Calculations on C26H26Br2N4O2 (space group P-1) with r2SCAN+rVV10 shifted to the HSE06 gap yield a refractive index at 589 nm (at 21° from a) of 1.33, a refractive index at 589 nm (at 38° from b) of 1.90 and a refractive index at 589 nm (at 42° from c) of 2.11.
Calculations on K3LuCl6 (space group R-3) with r2SCAN+rVV10 shifted to the HSE06 gap yield a refractive index at 589 nm (across c) of 1.63 and a refractive index at 589 nm (along c) of 1.62.
With r2SCAN+U+rVV10 shifted to the HSE06 gap, we obtain for In2TiCl5 (space group Cm) a refractive index at 589 nm (at 13° from a) of 2.00, a refractive index at 589 nm (along b) of 2.05 and a refractive index at 589 nm (at 24° from c) of 2.07.
Calculations on MnVO4 (space group Cm) with r2SCAN+U shifted to the HSE06 gap yield a refractive index at 589 nm (perpendicular to the bc plane) of 2.67, a refractive index at 589 nm (along b) of 3.13 and a refractive index at 589 nm (along c) of 3.38.
Calculations on KAcSnS4 (space group P2_1/m) with r2SCAN+rVV10 shifted to the HSE06 gap yield a refractive index at 589 nm (at 29° from c) of 2.22, a refractive index at 589 nm (along b) of 2.27 and a refractive index at 589 nm (at 12° from a) of 2.32.
With r2SCAN+rVV10 shifted to the HSE06 gap, we obtain for Ba4ZrAs4 (space group P4_2/nmc) a refractive index at 589 nm (across c) of 3.51 and a refractive index at 589 nm (along c) of 3.70.
Calculations on CaCu2GeS4 (space group I-42m) with r2SCAN shifted to the HSE06 gap yield a refractive index at 589 nm (across c) of 2.69 and a refractive index at 589 nm (along c) of 2.64.
Calculations on Cu6OF11 (space group P1) with r2SCAN shifted to the HSE06 gap yield a refractive index at 589 nm (at 50° from b) of 2.25, a refractive index at 589 nm (at 39° from c) of 2.57 and a refractive index at 589 nm (at 44° from a) of 2.91.
With r2SCAN+rVV10 shifted to the HSE06 gap, we obtain for TlSrScCl6 (space group P-31c) a refractive index at 589 nm (across c) of 1.81 and a refractive index at 589 nm (along c) of 1.79.
With r2SCAN shifted to the HSE06 gap, we obtain for Cs2OsF6 (space group I4/mmm) a refractive index at 589 nm (across c) of 1.54 and a refractive index at 589 nm (along c) of 1.55.
Calculations on Ba2Cd(BO3)2 (space group C2/m) with r2SCAN shifted to the HSE06 gap yield a refractive index at 589 nm (at 16° from c) of 1.78, a refractive index at 589 nm (along b) of 1.84 and a refractive index at 589 nm (at 13° from a) of 1.84.
Calculations on RbBr2F11 (space group I4/mcm) with r2SCAN shifted to the HSE06 gap yield a refractive index at 589 nm (across c) of 1.67 and a refractive index at 589 nm (along c) of 1.61.
Calculations on Co5O8 (space group C2) with r2SCAN+U shifted to the HSE06 gap yield a refractive index at 589 nm (at 24° from c) of 3.18, a refractive index at 589 nm (at 20° from a) of 3.41 and a refractive index at 589 nm (along b) of 3.79.
With r2SCAN shifted to the HSE06 gap, we obtain for NaScGe2O6 (space group C2/c) a refractive index at 589 nm (at 5° from c) of 1.76, a refractive index at 589 nm (along b) of 1.78 and a refractive index at 589 nm (nearly perpendicular to the bc plane) of 1.80.
With r2SCAN+U+rVV10 shifted to the HSE06 gap, we obtain for Co(BF4)2 (space group C2/c) a refractive index at 589 nm (perpendicular to the bc plane) of 1.39, a refractive index at 589 nm (along b) of 1.41 and a refractive index at 589 nm (along c) of 1.41.
Calculations on C14H12N2O3 (space group Cc) with r2SCAN+rVV10 shifted to the HSE06 gap yield a refractive index at 589 nm (at 21° from a) of 1.58, a refractive index at 589 nm (along b) of 2.03 and a refractive index at 589 nm (at 23° from c) of 2.99.
Calculations on Ga2Te2Se (space group Cc) with r2SCAN+rVV10 shifted to the HSE06 gap yield a refractive index at 589 nm (at 18° from c) of 3.25, a refractive index at 589 nm (along b) of 3.42 and a refractive index at 589 nm (at 48° from a) of 3.61.
With r2SCAN+rVV10 shifted to the HSE06 gap, we obtain for Cs2AsH (space group Cmcm) a refractive index at 589 nm (along a) of 2.49, a refractive index at 589 nm (along b) of 2.11 and a refractive index at 589 nm (along c) of 2.50.
Calculations on ThPuCl6 (space group R-3) with r2SCAN+rVV10 shifted to the HSE06 gap yield a refractive index at 589 nm (across c) of 1.91 and a refractive index at 589 nm (along c) of 2.15.
With r2SCAN+rVV10 shifted to the HSE06 gap, we obtain for Tl4GeSiS6 (space group P1) a refractive index at 589 nm (at 32° from b) of 2.72, a refractive index at 589 nm (at 49° from a) of 2.77 and a refractive index at 589 nm (at 26° from c) of 2.96.
Calculations on C16H14CoN2O5 (space group P-1) with r2SCAN+rVV10 shifted to the HSE06 gap yield a refractive index at 589 nm (at 13° from c) of 1.58, a refractive index at 589 nm (at 13° from b) of 1.89 and a refractive index at 589 nm (at 35° from a) of 2.01.
Calculations on C12H24INaO6 (space group R-3) with r2SCAN+rVV10 shifted to the HSE06 gap yield a refractive index at 589 nm (across c) of 1.63 and a refractive index at 589 nm (along c) of 1.64.
Calculations on BaNi2(AsO4)2 (space group R-3) with r2SCAN+U shifted to the HSE06 gap yield a refractive index at 589 nm (across c) of 1.87 and a refractive index at 589 nm (along c) of 1.85.
With r2SCAN+rVV10 shifted to the HSE06 gap, we obtain for Ba3GeSe4 (space group Pmn21) a refractive index at 589 nm (along a) of 2.70, a refractive index at 589 nm (along b) of 2.54 and a refractive index at 589 nm (along c) of 2.54.
With r2SCAN shifted to the HSE06 gap, we obtain for Li3OsO4 (space group P2/c) a refractive index at 589 nm (nearly perpendicular to the bc plane) of 2.21, a refractive index at 589 nm (along b) of 2.36 and a refractive index at 589 nm (at 6° from c) of 2.44.
With r2SCAN shifted to the HSE06 gap+SOC, we obtain for LiHI (space group C2/m) a refractive index at 589 nm (at 24° from c) of 1.72, a refractive index at 589 nm (along b) of 1.74 and a refractive index at 589 nm (at 24° from a) of 1.76.
With r2SCAN+rVV10 shifted to the HSE06 gap, we obtain for C15H9I2N (space group P-1) a refractive index at 589 nm (at 38° from b) of 1.76, a refractive index at 589 nm (at 6° from a) of 2.09 and a refractive index at 589 nm (at 17° from c) of 2.24.
With r2SCAN+rVV10 shifted to the HSE06 gap, we obtain for Y[B(OH)4](SO4)·2H2O (space group P-1) a refractive index at 589 nm (at 18° from c) of 1.56, a refractive index at 589 nm (at 44° from b) of 1.57 and a refractive index at 589 nm (at 36° from a) of 1.57.
Calculations on CaHI (space group P4/nmm) with r2SCAN+rVV10 shifted to the HSE06 gap yield a refractive index at 589 nm (across c) of 2.12 and a refractive index at 589 nm (along c) of 2.11.
Calculations on K2AgF3 (space group Immm) with r2SCAN shifted to the HSE06 gap yield a refractive index at 589 nm (along a) of 1.52, a refractive index at 589 nm (along b) of 1.54 and a refractive index at 589 nm (along c) of 1.52.
With r2SCAN+U shifted to the HSE06 gap, we obtain for MnF3 (space group P321) a refractive index at 589 nm (across c) of 1.83 and a refractive index at 589 nm (along c) of 1.92.
With r2SCAN+rVV10 shifted to the HSE06 gap, we obtain for CsRb3Ag2Bi2 (space group Pm) a refractive index at 589 nm (at 33° from a) of 3.27, a refractive index at 589 nm (along b) of 4.06 and a refractive index at 589 nm (at 48° from c) of 4.40.